Simulation summary

DFT-PBEsol predicts that Ti2Pd2Cu2InAl (P-4m2, no. 115) has a softest optical mode frequency at q = 0 (negative if unstable) of 49.76 cm-1, a basal-plane ρe-ph at room temperature of 41.62 μΩ-cm, a c-axis electron-phonon resistivity at room temperature of 50.90 μΩ-cm, a λep of 0.307 and a mean free path of electrons at room temperature of 4.589 nm.
DFT (r2SCAN) gives La2Cu3GaAl4 (P-4m2, no. 115) a magnitude of the Ga quadrupole coupling constant of 26.0 MHz and a highest pure quadrupole resonance frequency of gallium of 13.0 MHz.
r2SCAN+rVV10 shifted to the HSE06 gap predicts that CsAgBr6 (P-1, no. 2) has a theoretical absorption threshold measured from the band-gap energy of 0.20 eV, a direct absorption onset at α = 10 μm⁻¹ of 1.36 eV, a direct absorption coefficient at 589 nm of 21 per μm and a photovoltaic efficiency limit of a 0.5 μm film from direct optical transitions of 23.8 %.
DFT (r2SCAN) predicts that Ca2Y2Rh3 (R-3m, no. 166) has a Ca 3d contribution to N(EF) in states per eV per Ca atom of 0.34, an Y 4d contribution to N(EF) in states per eV per Y atom of 0.42 and a Rh 4d contribution to N(EF) in states per eV per Rh atom of 0.24.
HISS gives the Pd(Ni)× defect in PdNi2Si2 (P4/mbm, no. 127) (30-atom simulation cell) a density of states within about 0.4 eV of the Fermi energy of 0.105 states/eV per atom.
DFT (r2SCAN) predicts that the (110) surface of Sr2CaMg3 (P4/mmm) (5.7 Å film) has an E_surf of 0.52 J/m².
DFT (r2SCAN) predicts that Mo4GaSiC2 (P-6m2, no. 187) has a real dielectric function ε1(633 nm) of -5.2 and an ε″(633 nm) of 24.
DFT (r2SCAN) predicts that Sc4IrPd3 (P4/mmm, no. 123) has a net magnetic moment μ of 0.01 Bohr magnetons per atom.
r2SCAN with spin–orbit coupling gives conduction-band electrons in YAgTe2 (P-42_1m, no. 113) (remark: The undoped crystal's own electrons and holes change the coefficient by 10 μV/K or more up to 10¹⁸ per cm³ at 900 K, and the second set's often at heavier doping and lower temperature too. Those values hang on the gap, and on giving electrons and holes the same relaxation time. r2SCAN usually makes a gap too narrow. HSE06 gives these bands a gap of 1.38 eV) a peak τ-scaled power factor σS²/τ at room temperature under the constraint abs(S) ≥ 100 μV K⁻¹ of 9.0 ×10¹⁰ W/(m K² s).
DFT (r2SCAN) gives FeOSe (P2_1/c, no. 14) a Pugh's ratio B/G of 2.13, a longitudinal elastic wave velocity (vl) of 5.06 km/s, a S-wave velocity VS of 2.72 km/s, a mean sound velocity vm of 3.03 km/s, a θD of 373 K and an amorphous limit of the lattice thermal conductivity of 0.99 W/m-K.
r2SCAN+rVV10 predicts that Sr3SnN (Cmmm) has a Sr 4d contribution to N(EF) in states per eV per Sr atom of 0.051, a Sn 5s contribution to N(EF) in states per eV per Sn atom of 0.022, a Sn 5p contribution to N(EF) in states per eV per Sn atom of 0.12 and a N 2p contribution to N(EF) in states per eV per N atom of 0.028.
r2SCAN and r2SCAN+rVV10 gives Ca3Se2S (Immm, no. 71) an ε_inf of 4.95, an ionic contribution to the dielectric constant of 5.90, a refr. index of 2.22, a birefringence of 0.002, a reflectivity below the band gap of 0.144 and an electronic polarizability of 20.2 Å³ per formula unit.
DFT (r2SCAN) gives NiRuGe2 (Pmc21) a Ni 3d PDOS per atom integrated over occupied states of 8.9, a centroid of the occupied Ni 3d PDOS (EF = 0) of -2.04 eV, a Ru 4d PDOS per atom integrated over occupied states of 7.5, a centroid of the occupied Ru 4d PDOS (EF = 0) of -2.37 eV, a Ge 4s PDOS per atom integrated over occupied states of 1.4 and a centroid of the occupied Ge 4s PDOS (EF = 0) of -8.88 eV.
DFT (r2SCAN) predicts that Ba5Ir2 (C2/c) has an average partial charge on barium by Bader partitioning of 0.83 e and an average partial charge on iridium by Bader partitioning of -2.08 e.
HISS gives RbIn2BiI6 (R3, no. 146) a softest optical mode frequency at q = 0 (negative if unstable) of 23.19 cm-1.
DFT (r2SCAN) predicts that Ti2MnIr (Fm-3m, no. 225) has an average Bader volume of Ti of 9.1 Å^3, an average Bader volume of Mn of 14.1 Å^3 and an average Bader volume of Ir of 23.5 Å^3.
PET-MAD-S 1.6 (machine-learned potential) predicts that the V(W)× defect (site 3 of 3) in W3Mo (I4/mmm, no. 139) (W-rich case, periodic cell with 32 atoms) has a defect formation energy of 3.54 eV.
DFT (r2SCAN) predicts that palladium(IV) fluoride (PdF4) (Fdd2, no. 43) ((001) plane strained biaxially by +1.6%) has a softest optical mode frequency at q = 0 (negative if unstable) of 56.95 cm-1.
DFT (r2SCAN) gives SrNiF6 (R-3m, no. 166) ((11-20) plane strained biaxially by -3%) a theoretical direct gap Eg,dir of 2.199 eV.
DFT (r2SCAN) gives interstitial Na in KNa7Ba4Mg4(PO4)8 (P1) a lattice volume expansion due to a single sodium interstitial of 36.8 Å^3.
DFT (r2SCAN) gives BaAlF5 (P212121) (at 300 K) an intragrain lattice thermal conductivity along a for a grain size of 100 nm of 1.7 W/m-K, a κL along b in a single 100 nm grain of 1.3 W/m-K and a grain-interior phonon thermal conductivity parallel to c at 100 nm grain size of 1.2 W/m-K.
r2SCAN+rVV10 gives K2Sc2PaSe6 (C2/m, no. 12) an energy above the hull (EAH) of 7 meV/atom, an E_coh per atom of 4.85 eV per atom, a crystallographic density Dx of 4.52 g/cc and a spin-orbit-corrected formation energy per atom of -1.814 eV per atom.
DFT (LDA) predicts that CrGe (P213) has a net magnetic moment μ of 0.35 Bohr magnetons per atom.
DFT (r2SCAN) gives Au3GaAl2 (P2_1/m, no. 11) a DOS(EF) of 0.23 per eV per atom.
DFT (r2SCAN) gives CuIn (Cmcm, no. 63) an ε2^inter(3 eV) of 9.7 and an ε2^inter(5 eV) of 4.1.
hybrid DFT (HSE06) gives zinc metagermanate (ZnGeO3) (R-3c, no. 167) a theoretical direct gap Eg,dir of 3.833 eV and a hole eff. mass (directional harmonic avg.) of 2.832 m_0.
r2SCAN shifted to the HSE06 gap with spin–orbit coupling predicts that Bi(SeO3)Cl (Pnma, no. 62) has a refractive index n along [100] at λ = 589 nm of 2.11, an index of refraction for b-polarized light (589 nm) of 2.25 and a refractive index along the c axis at 589 nm of 2.15.
hybrid DFT (HSE06) gives Cs2PaOCl5 (I4mm, no. 107) a theoretical minimum direct energy gap of 5.26 eV, a theoretical E_gap with SO coupling of 4.95 eV and a theoretical lowest direct energy gap with spin–orbit effects of 4.96 eV.
DFT (r2SCAN) predicts that NaAg2BiO4 (P4/nmm) has a wavelength of the dip in reflectivity of 550 nm and a dip reflectance of 18 %.
r2SCAN+rVV10 predicts that CaAgBi (P63mc) has a percent expansion of the a axis for 1% volume expansion of 0.26 and an axial strain εc (%) at a volume strain of 1% of 0.48.
DFT (r2SCAN) predicts that Sr2CuAuP2 (P-6m2, no. 187) has a real dielectric function ε1(633 nm) of 20 and an ε″(633 nm) of 7.2.
DFT (r2SCAN) gives Pr3Co3Ga (Cmcm) an average partial charge on praseodymium by Bader partitioning of 1.13 e, an average partial charge on cobalt by Bader partitioning of -0.90 e and an average partial charge on gallium by Bader partitioning of -0.69 e.